DFT results

PET-MAD corrected by r2SCAN gives TaVO5 [P4/n] (temperature: 1200) a mean αL (300–1200 K) from MD with a DFT-corrected interatomic potential of 1.7 ppm/°C, an α_max − α_min among the a, b and c axes (300 K to 1200 K, MD, DFT-corrected potential) of 6.6 ppm/°C and a magnitude of the mean linear thermal expansion coefficient from 300 to 1200 K of 1.7 ppm/°C.